DFT results

## C38H28N2O8 (No. 2)
r2SCAN+rVV10 shifted to the HSE06 gap results
direct absorption edge (α = 1 μm⁻¹): 4.27 eV
calculated absorption onset relative to the band gap: 0.78 eV
direct absorption edge (α = 10 μm⁻¹): 4.33 eV
absorption coefficient at 589 nm from direct transitions: 0.00 per μm
ideal solar cell efficiency for a 0.5 μm thick absorber with direct absorption only: 0.3 %

## C8H6AgN3 (P21/c)
r2SCAN+rVV10 shifted to the HSE06 gap results
direct absorption edge (α = 1 μm⁻¹): 3.29 eV
calculated absorption onset relative to the band gap: 0.16 eV
direct absorption edge (α = 10 μm⁻¹): 3.36 eV
absorption coefficient at 589 nm from direct transitions: 0.00 per μm
ideal solar cell efficiency for a 0.5 μm thick absorber with direct absorption only: 2.2 %

## Bi2GeO5 (No. 62)
r2SCAN shifted to the HSE06 gap + SOC results
direct absorption edge (α = 1 μm⁻¹): 3.93 eV
calculated absorption onset relative to the band gap: 0.68 eV
direct absorption edge (α = 10 μm⁻¹): 4.16 eV
absorption coefficient at 589 nm from direct transitions: 0.00 per μm
ideal solar cell efficiency for a 0.5 μm thick absorber with direct absorption only: 0.1 %

## C6H20Br2N2O2 (No. 2)
r2SCAN+rVV10 shifted to the HSE06 gap results
direct absorption edge (α = 1 μm⁻¹): 6.32 eV
calculated absorption onset relative to the band gap: 0.03 eV
direct absorption edge (α = 10 μm⁻¹): 6.66 eV
absorption coefficient at 589 nm from direct transitions: 0.00 per μm
ideal solar cell efficiency for a 0.5 μm thick absorber with direct absorption only: 0.0 %

## C20H12FeN8Pd (No. 2)
r2SCAN+rVV10 shifted to the HSE06 gap results
direct absorption edge (α = 1 μm⁻¹): 2.95 eV
calculated absorption onset relative to the band gap: 0.07 eV
direct absorption edge (α = 10 μm⁻¹): 3.07 eV
absorption coefficient at 589 nm from direct transitions: 0.00 per μm
ideal solar cell efficiency for a 0.5 μm thick absorber with direct absorption only: 5.1 %

## C2H6OS (No. 14)
r2SCAN+rVV10 shifted to the HSE06 gap results
direct absorption edge (α = 1 μm⁻¹): 6.10 eV
calculated absorption onset relative to the band gap: 0.42 eV
direct absorption edge (α = 10 μm⁻¹): 6.31 eV
absorption coefficient at 589 nm from direct transitions: 0.00 per μm
ideal solar cell efficiency for a 0.5 μm thick absorber with direct absorption only: 0.0 %

## Ag2Mg3F8 (No. 12)
r2SCAN shifted to the HSE06 gap results
direct absorption edge (α = 1 μm⁻¹): 5.34 eV
calculated absorption onset relative to the band gap: 0.78 eV
direct absorption edge (α = 10 μm⁻¹): 7.79 eV
absorption coefficient at 589 nm from direct transitions: 0.00 per μm
ideal solar cell efficiency for a 0.5 μm thick absorber with direct absorption only: 0.0 %

## Sn2(OH)2Cl6·5H2O (No. 15)
r2SCAN+rVV10 shifted to the HSE06 gap results
direct absorption edge (α = 1 μm⁻¹): 5.01 eV
calculated absorption onset relative to the band gap: 0.05 eV
direct absorption edge (α = 10 μm⁻¹): 5.56 eV
absorption coefficient at 589 nm from direct transitions: 0.00 per μm
ideal solar cell efficiency for a 0.5 μm thick absorber with direct absorption only: 0.0 %